First-principles data

With r2SCAN+U+rVV10, we obtain for cubic PbFeU6O16 (space group Fm-3m) a unit cell volume of 1231 Å³, a number of atoms in the cell of 96 and a volume per atom of 12.82 Å³.
With r2SCAN+rVV10, we obtain for trigonal TiRuS3 (space group P-31c) a unit cell volume (Z = 4) of 328.8 Å³ and a volume per atom of 16.44 Å³.
With HSE, we obtain for L12 ScPd3 a unit cell volume (Z = 1) of 63.09 Å³.
Calculations on tetragonal CoZrP2 (space group P4/nmm) with GGA-PBEsol yield a unit cell volume of 111.5 Å³, a number of formula units Z of 2 and a volume per atom of 13.94 Å³.
Calculations on orthorhombic WTi3O8 (space group Immm) with MACE-MPA-0 (machine-learned potential) yield a unit cell volume of 267.4 Å³ and a number of atoms in the cell of 24.
With r²SCAN, we obtain for tetragonal Ag2HgSe4 (space group I4_1/a) a unit cell volume (28 atoms) of 662.6 Å³ and a volume per atom of 23.67 Å³.
With r²SCAN, we obtain for L10 CoNi a unit cell volume (2 atoms) of 21.26 Å³.
With GGA-PBEsol, we obtain for rhombohedral SrScS2 (space group R-3m) a unit cell volume (hexagonal axes) of 251.5 Å³ and a number of atoms in the cell of 12.
Calculations on triclinic SrSc2SiO6 (space group P-1) with r²SCAN yield a unit cell volume (20 atoms) of 253.2 Å³.
Calculations on ilmenite-type ZnTiO3 (space group R-3) with GGA-PBEsol yield a unit cell volume (hexagonal axes) of 306.6 Å³ and a number of atoms in the cell of 30.
Calculations on tetragonal LaRhZnSi2 (space group I-4m2) with r²SCAN yield a unit cell volume (Z = 2) of 178.3 Å³.
With MACE-MPA-0 (machine-learned potential), we obtain for rhombohedral Ti8O13 (space group R-3) a unit cell volume (hexagonal axes, Z = 3) of 741.9 Å³.
Calculations on monoclinic Ba2Y2Ag2S2TeSe3 (space group Cm) with PET-OMAD-S (machine-learned potential) yield a unit cell volume (24 atoms) of 616.0 Å³.
Calculations on MoRu2Si (space group P4/mmm) with GGA-PBEsol yield a unit cell volume of 53.10 Å³ and a number of atoms in the cell of 4.
Calculations on tetragonal Nb5In2Ga (space group I4/mcm) with r²SCAN yield a unit cell volume (32 atoms) of 588.8 Å³ and a volume per atom of 18.40 Å³.
Calculations on monoclinic KOsOBr4 (space group C2/m) with r2SCAN+rVV10 yield a unit cell volume of 350.8 Å³, a number of formula units Z of 2 and a volume per atom of 25.06 Å³.